Simulation summary

We ran DFT-r2SCAN on AgCu2Pd3 [P4/mmm, tetragonal] and found that its lightness (L*) is 81, its colour parameter a* is 0.00, its b* is 6 and its C* is 6. When the (001) surface plane of zirconium silicon telluride [P4/nmm, tetragonal] (terminated by Te over Zr) is calculated with r2SCAN+rVV10, the cleavage energy is 30.1 meV/Å² and the direction-averaged surface stress (tensile positive) is 0.4 N/m. We ran DFT-HSE06 on Nb3RbO8 [P2_1/m, monoclinic] and found that its computed minimum direct energy gap is 4.88 eV, its computed band-gap energy (incl. SOC) is 4.86 eV, its crystal density is 3.95 g/cm³ and its energy relative to competing phases is 58 meV per atom. We ran DFT-r2SCAN on Ir4Mg3U [P4/mmm, tetragonal] and found that its rigidity modulus is 51 GPa and its Young's modulus of elasticity is 139 GPa. We ran r2SCAN+rVV10 on Ga2Cs3As3 [P2_1/m, monoclinic] and found that its energy above the ground-state hull is 4 meV per atom, its cohesive energy Ec is 2.82 eV atom⁻¹ and its crystal density is 4.97 g/cm³. We ran DFT-r2SCAN on GaIn5 [Cmmm, orthorhombic] and found that its minimum indium–gallium bond distance d_min is 3.02 Å and its shortest In–In distance is 3.11 Å. When CsNaK2I4 [P2/m] is calculated with SevenNet-l3i5 (machine-learned potential), the bulk modulus K is 10 GPa. When AgNi8 [I4/mmm, tetragonal] is calculated with DFT-r2SCAN, the density of states within about 0.2 eV of the Fermi energy is 1.310 states/eV per atom, the spin polarisation in the vicinity of the Fermi level is -78.28 % and the highest spin magnetic moment among all atomic sites is 0.738 μB. When BiMgCa2Sb [Cmc2_1, orthorhombic] is calculated with HSE06 with spin–orbit coupling, the Seebeck coefficient Sa of the undoped material at 300 K is -502 μV K⁻¹, the Seebeck coefficient Sa of the undoped material at 600 K is -325 μV K⁻¹, the Seebeck coefficient Sa of the undoped material at 900 K is -251 μV K⁻¹, the intrinsic b-axis thermopower at 300 K is 366 μV K⁻¹, the intrinsic b-axis thermopower at 600 K is 193 μV K⁻¹ and the intrinsic b-axis thermopower at 900 K is 148 μV K⁻¹. We ran r2SCAN+rVV10 on C10H11AuIN3 [P-1, triclinic] and found that its n(Au 5d) per atom summed over filled states is 9.6, its occupied Au 5d band center relative to the valence band maximum is -2.89 eV, its n(C 2p) per atom summed over filled states is 2.8, its occupied C 2p band center relative to the valence band maximum is -5.76 eV, its n(N 2p) per atom summed over filled states is 2.9 and its occupied N 2p band center relative to the valence band maximum is -5.89 eV. We ran DFT-r2SCAN on the (001) surface of Zr2CoH5 [P4/ncc] (ending in 4 Zr over 4 H and Co and, on the other side, ending in 4 H over Co) and found that its mean E_surf is 2.00 J m-2 and its mean direction-averaged surface stress (tensile positive) is 1.0 N/m. When WMgEu2O6 [I4/m, tetragonal] is calculated with r2SCAN shifted to the HSE06 gap, the static refractive index n(0) is 2.82, the optical permittivity ε_opt is 7.93, the n(589 nm) is 1.18, the optical anisotropy Δn in the long-wavelength limit is 0.095, the optical birefringence at 589 nm is 0.088 and the photon energy hν at the 1 per micron onset of direct absorption is 1.33 eV.